{"formula": "CeRh3", "sg": "Pm-3m", "xc": "HSE06+D3", "total magnetic moment [μB per formula unit]": 0.00}